First-principles data

I1 N3 (space group P21/m)
functional: HSE
theoretical smallest direct gap: 3.04 eV